First-principles data

[r2SCAN+SOC] Ba2LaZn2TaO8 in P4/mmm, no. 123, p-type conduction (remark: The undoped crystal's own electrons and holes change the coefficient by 10 μV/K or more up to 10¹⁸ per cm³ at 300 K, up to 10¹⁹ at 600 K and up to 10²⁰ at 900 K, and the second set's often at heavier doping and lower temperature too. Those values, of which some even have their sign reversed, hang on the gap, and on giving electrons and holes the same relaxation time. r2SCAN usually makes a gap too narrow. HSE06 gives these bands a gap of 1.27 eV): Seebeck coefficient at 900 K (doping 1e+18 per cm³) = -38 μV/K, Seebeck coefficient at 900 K (doping 1e+19 per cm³) = 5 μV/K, Seebeck coefficient at 900 K (doping 1e+20 per cm³) = 203 μV/K, Seebeck coefficient at 900 K (doping 1e+21 per cm³) = 84 μV/K
[DFT-r2SCAN] Zn2InGaO5 in P63/mmc, no. 194, (21-30) surface plane: surface energy = 1.20 J/m2
[DFT-r2SCAN] Sc2HfCu in P4/mmm, no. 123: plasma frequency = 3.73 eV, rms Fermi velocity = 3.25 ×10⁵ m/s, resistivity times mean free path = 12.1 ×10⁻¹⁶ Ω m², lowest plasma frequency = 2.95 eV, highest plasma frequency = 4.07 eV, resistivity times mean free path along best axis = 10.3 ×10⁻¹⁶ Ω m²
[DFT-r2SCAN] rhombohedral aluminium trifluoride, (01-12) surface plane: surface ionization energy = 10.03 eV
[DFT-r2SCAN] Fe2CoGe in F-43m, no. 216: mean on site force constant (Fe) = 177 N/m, mean on site force constant (Co) = 155 N/m, mean on site force constant (Ge) = 156 N/m
[BEEF-vdW] HfZr2N in Cmc21, no. 36: formation energy = -0.90 eV/atom
[HSEsol+SOC] Mg2BeTe3 in Cc, no. 9: calculated band gap = 2.66 eV
[MACE-MPA-0 (machine-learned potential)] Fe2PtAl3 in P4/mmm, (110) surface, 8.2 Å film: surface energy = 1.52 J/m2
[r2SCAN+rVV10] ZnBeTe2 in P-4m2, no. 115, at 300 kelvin: cubic forces at classical thermal displacements percent of harmonic = 18, four phonon percent of heat carrying phonons scattering = 12, tunnelling percent of conductivity = 0.00
[DFT-r2SCAN] CaRuRhAs2 in I-4m2, no. 119: colour CIELAB (L*) = 75, colour CIELAB (a*) = -2, colour CIELAB (b*) = 4, colour CIELAB (C*) = 4
[DFT-r2SCAN] Pt2CuIn in P4/mmm, no. 123: rms displacement along one axis at 0 K (Pt) = 0.031 Å, rms displacement along one axis at 0 K (Cu) = 0.045 Å, rms displacement along one axis at 0 K (In) = 0.034 Å
[r2SCAN+rVV10 shifted to the HSE06 gap] K2HgSnI4 in C2/m, no. 12: calculated onset above band gap = 0.29 eV, onset of direct absorption at 10 per μm = 3.52 eV, direct absorption at 589 nm = 0.00 per μm, efficiency of an ideal solar cell 0.5 μm thick by direct absorption = 5.8 %